{"formula": "AuNiSb", "sg": "F-43m", "case": "(110) surface, 8.5 Å film", "xc": "PBEsol+DMFT", "electronic specific heat coefficient [mJ/(mol K²)]": 5.301}
{"formula": "TaZr₂TiN₄", "sg": "Pmm2", "xc": "PBEsol+DMFT", "electronic specific heat coefficient [mJ/(mol K²)]": 8.072}
{"formula": "NiPtAu₂Ag₄", "sg": "Pm", "case": "(1,1) superlattice", "xc": "PBEsol+DMFT", "electronic specific heat coefficient [mJ/(mol K²)]": 16.840}
{"formula": "Ta2W", "case": "(001) film, about 10 Å thick, with V for the outermost Ta", "xc": "PBEsol+DMFT", "electronic specific heat coefficient [mJ/(mol K²)]": 16.944}
{"formula": "NiCu₃", "sg": "P-6m2", "xc": "PBEsol+DMFT", "electronic specific heat coefficient [mJ/(mol K²)]": 7.876}
{"formula": "LaMn₂AlGaC", "sg": "P4mm", "xc": "PBEsol+DMFT", "electronic specific heat coefficient [mJ/(mol K²)]": 33.702}
{"formula": "TaMo2Si2C5", "sg": "P3m1", "xc": "PBEsol+DMFT", "electronic specific heat coefficient [mJ/(mol K²)]": 12.70}
{"formula": "Ti₂Co₃Ni₂Al₃", "sg": "P4mm", "case": "uniaxial [100] strain of +4.5%, laterally clamped", "xc": "PBEsol+DMFT", "electronic specific heat coefficient [mJ/(mol K²)]": 25.98}
{"formula": "MoIr₇", "sg": "Fm-3m", "xc": "PBEsol+DMFT", "electronic specific heat coefficient [mJ/(mol K²)]": 13.824}
{"formula": "PdNi₄In", "sg": "P-6m2", "xc": "PBEsol+DMFT", "electronic specific heat coefficient [mJ/(mol K²)]": 60.30}
{"formula": "Co₄Pd₃", "sg": "I4/mmm", "xc": "PBEsol+DMFT", "electronic specific heat coefficient [mJ/(mol K²)]": 203.84}
{"formula": "V₂MoS₆", "sg": "C2/m", "xc": "PBEsol+DMFT", "electronic specific heat coefficient [mJ/(mol K²)]": 11.007}
{"formula": "ZrCoC(10-10) surface", "sg": "P-62m", "case": "slab thickness = 15.4 Å", "xc": "PBEsol+DMFT", "electronic specific heat coefficient [mJ/(mol K²)]": 11.979}
{"formula": "SrFeRhAs₂", "sg": "I-4m2", "xc": "PBEsol+DMFT", "electronic specific heat coefficient [mJ/(mol K²)]": 8.670}
{"formula": "VPt₃(311) surface", "sg": "Pm-3m", "case": "slab thickness = 3.5 Å", "xc": "PBEsol+DMFT", "electronic specific heat coefficient [mJ/(mol K²)]": 34.112}
{"formula": "MgCo", "sg": "P4/mmm", "xc": "PBEsol+DMFT", "electronic specific heat coefficient [mJ/(mol K²)]": 33.60}
{"formula": "HfFe₂Al", "sg": "Fm-3m", "case": "ε_[110] = -2%, uniaxial", "xc": "PBEsol+DMFT", "electronic specific heat coefficient [mJ/(mol K²)]": 24.440}
{"formula": "Fe₃Sn₂", "sg": "R-3m", "case": "under biaxial strain of +3% in the (0001) plane", "xc": "PBEsol+DMFT", "electronic specific heat coefficient [mJ/(mol K²)]": 129.10}
{"formula": "NbCu", "sg": "Pmmn", "xc": "PBEsol+DMFT", "electronic specific heat coefficient [mJ/(mol K²)]": 3.234}
{"formula": "MoIrCo₂", "sg": "Amm2", "xc": "PBEsol+DMFT", "electronic specific heat coefficient [mJ/(mol K²)]": 17.000}
{"formula": "LiNbPt2", "sg": "P4/mmm", "xc": "PBEsol+DMFT", "electronic specific heat coefficient [mJ/(mol K²)]": 6.424}
{"formula": "Zr₃Nb₃Ir₂", "sg": "Pmm2", "xc": "PBEsol+DMFT", "electronic specific heat coefficient [mJ/(mol K²)]": 14.104}
{"formula": "NdCuO₃", "sg": "Pm-3m", "xc": "PBEsol+DMFT", "electronic specific heat coefficient [mJ/(mol K²)]": 3.205}
{"formula": "W₂Ta₃Ni", "sg": "P4/mmm", "case": "applied [001]–[100] shear of +6.75%", "xc": "PBEsol+DMFT", "electronic specific heat coefficient [mJ/(mol K²)]": 13.344}
{"formula": "ZrNbCGe", "sg": "P-3m1", "xc": "PBEsol+DMFT", "electronic specific heat coefficient [mJ/(mol K²)]": 3.568}
{"formula": "RuPtP", "sg": "F-43m", "case": "under biaxial strain of -1% in the (110) plane", "xc": "PBEsol+DMFT", "electronic specific heat coefficient [mJ/(mol K²)]": 2.532}
{"formula": "ScZrCoZn", "sg": "P4mm", "case": "applied [001]–[100] shear of +1.5%", "xc": "PBEsol+DMFT", "electronic specific heat coefficient [mJ/(mol K²)]": 14.400}
{"formula": "ZrPtNiCu", "sg": "Pmmm", "xc": "PBEsol+DMFT", "electronic specific heat coefficient [mJ/(mol K²)]": 9.188}
{"formula": "Co7Al", "sg": "Fm-3m", "case": "+0.75% uniaxial strain along [001]", "xc": "PBEsol+DMFT", "electronic specific heat coefficient [mJ/(mol K²)]": 82.96}
{"formula": "LaRuFeP₂", "sg": "I-4m2", "xc": "PBEsol+DMFT", "electronic specific heat coefficient [mJ/(mol K²)]": 7.710}
{"formula": "infinite-layer SrCuO2", "sg": "P4/mmm", "case": "+2.25% uniaxial strain along [100]", "xc": "PBEsol+DMFT", "electronic specific heat coefficient [mJ/(mol K²)]": 2.712}
{"formula": "Rh₄Co(001) surface", "sg": "C2/m", "case": "slab thickness = 11.2 Å", "xc": "PBEsol+DMFT", "electronic specific heat coefficient [mJ/(mol K²)]": 32.615}